DFT results

Compound; Functional; Remark; Relaxed-ion A/C of the interface [m²/F]; EOT increase with ions allowed to relax [Å]
film of ScAl3N4 (010) on MoN (11-20); r²SCAN+rVV10; "an idealized interface; this method failed its lab check"; -0.3; -0.1
film of epitaxial CaF2 on Si (111); r²SCAN+rVV10; "an idealized interface; not checked against measurements"; 5.8; 2.0